First-principles data

FeRuAl2 (P2/m), Mössbauer hyperfine parameters of 99Ru; r²SCAN; isomer shift (IS) at the Ru site relative to Ru metal: -0.40 mm/s; quadrupolar coupling constant at the Ru nucleus: 0.11 mm/s; electric field gradient Vzz at Ru: 1.47 ×10²¹ V/m²; η of the EFG at Ru: 0.40